Calculated properties

At the HSE06 level, an interstitial platinum atom (Pt(i)) in SiO2 glass (remark: this method missed its lab check; a learned potential made the glass; HSE06 spreads holes too much in silica) shows a standard deviation over sites of the vertical charge transition level above the VBM, charge +2 to +1 of 0.33 eV, a standard deviation over sites of the vertical charge transition level above the VBM, charge +1 to 0 of 0.15 eV, a standard deviation over sites of the vertical charge transition level above the VBM, charge 0 to +1 of 0.13 eV and a standard deviation over sites of the vertical charge transition level above the VBM, charge -1 to 0 of 0.20 eV.

At the r2SCAN+rVV10 level, P4/nmm NdOCl(001) on P42/mnm TiO2(100) shows a W_sep of 0.190 J m-2, a shortest interfacial contact distance of 2.91 Å and an interfacial dipole energy of 0.0792 eV.

At the r2SCAN+rVV10 level, Fm-3m VN(100) on Pmmm KAuO2(010) (remark: this method failed a lab check: work of separation) shows a W_sep of 0.32 J m-2.

According to r2SCAN+U, trigonal EuMn2O3 (P-3m1, trigonal) has a europium 5d density of states at the Fermi energy per eV per europium atom of 0.036, a europium 4f density of states at the Fermi energy per eV per europium atom of 1.20, a manganese 3d density of states at the Fermi energy per eV per manganese atom of 0.009 and an oxygen 2p density of states at the Fermi energy per eV per oxygen atom of 0.014.

At the r²SCAN level, rhombohedral Li3Zn2 (R-3m, rhombohedral) shows an interband part of Im ε(ω) at a photon energy of 3 eV of 2.0 and an interband part of Im ε(ω) at a photon energy of 5 eV of 3.5.

According to WC, tetragonal Ca2MgF6 (I4/mmm, tetragonal) has a m_e* of 0.58 m_0.

According to r2SCAN+rVV10 shifted to the HSE06 gap, triclinic Sr17Ta10S42 (P1, triclinic) has a calculated onset energy in excess of the band gap E_g of 0.06 eV, an absorption threshold for vertical transitions at α = 10 μm⁻¹ of 3.05 eV, an α_dir(589 nm) of 0.00 per μm and a theoretical maximum power conversion efficiency of a 0.5 μm thick solar cell from direct absorption of 7.5 %.

At the r²SCAN level, the (010) surface of Ag2TeS3 (Cc) shows a γ_surf of 0.28 J m-2.

At the r²SCAN level, Al3As2Sb (P3m1) shows a V/N of 25.0 A^3/atom.

According to HSE06@PBE, monoclinic ordered Mg0.5Zn0.5MoO4 (P2, monoclinic) (+0.75% shear deformation between [010] and [001]) has a calculated smallest direct gap of 4.218 eV.

According to r²SCAN, tetragonal ordered FeGa1.5Al2.5 (P4/nmm, tetragonal) has a net spin moment of 0.00 μ_B/atom.

At the r²SCAN level, Ti3ZnN (P63/mmc) shows an unscreened plasma energy of the conduction electrons of 2.63 eV, a minimum unscreened plasma energy over polarizations of 2.19 eV, a position of the lowest plasmon resonance of 14.43 eV, an opaque-surface solar absorptance α_sol of 45 %, a T_lum (film thickness 10 nm) of 18 % and a hyperbolic window width of 0.00 eV.

At the PBEsol level, tetragonal Mg3Y4Ag (P4/mmm, tetragonal) (-1% (110) biaxial strain) shows a V/N of 25.1 A^3/atom.

According to r²SCAN, tetragonal SrGeN2 (I-42d, tetragonal) has a wavenumber ν̃ of the most intense IR line of 522 cm^-1, a band strength A of the most intense IR absorption of 1840 km/mol, a summed IR intensity ΣI_IR of 3976 km/mol and a highest longitudinal-optic (LO) polar mode frequency of 805 cm^-1.

At the r2SCAN + spin-orbit coupling level, holes in monoclinic Bi(HSeO3)(SeO3) (Cc, monoclinic) shows a maximum PF/τ at 300 K of 10 ×10¹⁰ W/(m K² s), a maximum PF/τ at 600 K of 12 ×10¹⁰ W/(m K² s) and a maximum PF/τ at 900 K of 13 ×10¹⁰ W/(m K² s).

At the r2SCAN+rVV10 level, rhombohedral Bi2Sn3Te6 (R3m, rhombohedral) shows a bismuth 6s density of states at the Fermi energy per eV per bismuth atom of 0.001, a bismuth 6p density of states at the Fermi energy per eV per bismuth atom of 0.25, a tin 5s density of states at the Fermi energy per eV per tin atom of 0.022, a tin 5p density of states at the Fermi energy per eV per tin atom of 0.040, a tellurium 5s density of states at the Fermi energy per eV per tellurium atom of 0.011 and a tellurium 5p density of states at the Fermi energy per eV per tellurium atom of 0.058.

At the r²SCAN level, TmTaO4 (P2/c) (at 300 K) shows a cubic anharmonic force as a percentage of the harmonic force at classical thermal displacements of 14, a four-phonon scattering as a percentage of all scattering of heat-carrying phonons of 5 and a coherence contribution to lattice thermal conductivity in percent of 5.

According to r²SCAN, orthorhombic ordered Ga0.5Al0.5N (Pmc2_1, orthorhombic) has a single-crystal elastic constant C44 of 108 GPa, a single-crystal elastic constant C55 of 107 GPa and a single-crystal elastic constant C66 of 123 GPa.

According to r²SCAN, tetragonal RaZnAsF (P4/nmm, tetragonal) has a vibrational Helmholtz energy A_vib at 50 K of 25 meV/atom, a vibrational Helmholtz energy A_vib at 100 K of 19 meV/atom, a vibrational Helmholtz energy A_vib at 200 K of -4 meV/atom, a vibrational Helmholtz energy A_vib at 298 K of -39 meV/atom, a vibrational Helmholtz energy A_vib at 600 K of -190 meV/atom and a vibrational Helmholtz energy A_vib at 1000 K of -449 meV/atom.

At the r²SCAN level, monoclinic Ba3Mg2Zn4 (C2/m, monoclinic) shows a formation energy from the elements of -0.16 eV/atom.

At the r²SCAN level, monoclinic Sr2Co2Ge2N (C2/m, monoclinic) shows a G of 38.7 GPa, a modulus of elasticity of 96.0 GPa, a Poisson's ratio σ of 0.24, a crystallographic density D_x of 5.72 g/cc, a bulk modulus B of 59.1 GPa and an A^U of 1.8.

According to r²SCAN, tetragonal La2FeAgC (P4/mmm, tetragonal) has a La 5d electron count per atom (filled states) of 2.2, a centroid of the occupied La 5d PDOS (E_F = 0) of -2.03 eV, a La 4f electron count per atom (filled states) of 0.2, a centroid of the occupied La 4f PDOS (E_F = 0) of -1.81 eV, a Fe 3d electron count per atom (filled states) of 6.6 and a centroid of the occupied Fe 3d PDOS (E_F = 0) of -2.27 eV.

At the r²SCAN level, rhombohedral K3Cu2F9 (R-3c, rhombohedral) shows a G of 13 GPa and a modulus of elasticity of 33 GPa.

At the r2SCAN+rVV10 level, the 193Ir Mössbauer spectrum of Ba4Ir2CuZn (P-6m2) shows an average Mössbauer isomer shift (IS) referenced to iridium metal of 1.64 mm/s.

According to SevenNet-l3i5 (machine-learned potential), Zn2Ga2N2SO (Pm) has a formation energy from the elements of -0.64 eV/atom.

According to r²SCAN, rhombohedral BaAl2Sb2O7 (R32, rhombohedral) (remark: signs depend on the cell's orientation) has a piezoelectric polarisation per unit strain, e11 of -0.26 C/m² and a piezoelectric polarisation per unit strain, e14 of -0.04 C/m².

At the r²SCAN level, orthorhombic Y2PdPt (Pmn2_1, orthorhombic) shows a mean Y Bader volume of 15.7 Å^3, a mean Pd Bader volume of 26.8 Å^3 and a mean Pt Bader volume of 30.3 Å^3.

According to r²SCAN, orthorhombic ordered Mg0.5Zn0.5Ga (Cmcm, orthorhombic) has an average Bader charge of Mg of 1.56 e, an average Bader charge of Zn of -0.37 e and an average Bader charge of Ga of -0.59 e.

According to r²SCAN, cubic Pt7Ga (Fm-3m, cubic) has an interband part of Im ε(ω) at a photon energy of 0.5 eV of 188, an interband part of Im ε(ω) at a photon energy of 0.75 eV of 74, an interband part of Im ε(ω) at a photon energy of 1 eV of 61, an interband part of Im ε(ω) at a photon energy of 1.25 eV of 44, an interband part of Im ε(ω) at a photon energy of 1.5 eV of 25 and an interband part of Im ε(ω) at a photon energy of 2 eV of 21.

According to r2SCAN+U, tetragonal CoMnTeO6 (P4_2nm, tetragonal) (T/K = 600) has a wavenumber below which modes carry 50% of the heat in a polycrystal with 100 nm grains of 109 cm^-1 and a wavenumber below which modes carry 90% of the heat in a polycrystal with 100 nm grains of 242 cm^-1.

At the r2SCAN+rVV10 level, rhombohedral KGeSb (R3m, rhombohedral) shows a basal-plane hole effective mass of 1.4 m_0 and a c-axis hole effective mass of 0.14 m_0.

At the r²SCAN level, Li3Zr4F19 (P-1) shows a Zr 4d electron count per atom (filled states) of 1.5, an occupied Zr 4d band centre relative to the VBM of -2.81 eV, a F 2p electron count per atom (filled states) of 5.6 and an occupied F 2p band centre relative to the VBM of -1.64 eV.